Computed values

Compound, Space group, Functional, Result
V2AlO4, No. 141, r2SCAN+U, ρ 4.53 g/cm³
Pt2Ge3, No. 167, r2SCAN, N(EF) with SOC 0.23 per eV per atom